First-principles data

Crystal & Symmetry & Theory & Result \\
\hline
Sc3Hf & P21/m & PET-OMAD-S (machine-learned potential) & conventional cell volume (8 atoms) 183.3 Å³ \\
Sc2Ni2O5 & P-1 & r2SCAN+U & cell volume (36 atoms) 363.6 Å³; volume per atom 10.10 Å³ \\
BTO (BaTiO3) & Amm2 & DFT-PBE & volume of the conventional unit cell (Z = 2) 135.5 Å³; volume per atom 13.55 Å³ \\
LaMgSn6 & P4/mmm & DFT-r2SCAN & unit cell volume (Z = 1) 212.5 Å³ \\
Heusler AlTiNi2 & - & OFR2 & unit cell volume (16 atoms) 198.4 Å³ \\
Ag2ZnGeS4 & I-4 & PET-OMat-S (machine-learned potential) & volume of the conventional unit cell (16 atoms) 352.9 Å³; volume per atom 22.06 Å³ \\
Sn7Ir4Sb6 & R-3 & DFT-PBE & volume of the unit cell (hexagonal axes, Z = 3) 1281 Å³; volume per atom 25.12 Å³ \\
VZr4Ge3 & I4/mcm & DFT-r2SCAN & unit cell volume (32 atoms) 584.3 Å³ \\